Computed values

Mg2TcN3 [P-1, #2] / r²SCAN shifted to the HSE06 gap / calculated absorption threshold measured from the band-gap energy 0.10 eV / direct optical absorption onset E_onset at 10 μm⁻¹ 2.04 eV / optical absorption coefficient for vertical transitions at a wavelength of 589 nm 14 per μm / ideal solar cell efficiency η (thickness L = 0.5 μm, direct absorption) 21.6 %
CeRhSn [P-62m, #189] / DFT (r2SCAN) / E_f -0.93 eV atom⁻¹
CsN3 [R-3m, #166] / HSE06+BSE / binding energy of the lowest Q = 0 exciton 3.497 eV / E_opt (first bright exciton) 3.941 eV
hafnium ditelluride/platinum diselenide monolayer contact / r²SCAN+rVV10 / unrelaxed work of adhesion 0.250 J m-2 / vertical separation d_z at the interface 3.532 Å / work function Φ of the contact 4.880 eV / shift of the vacuum level caused by the 2D overlayer 0.048 eV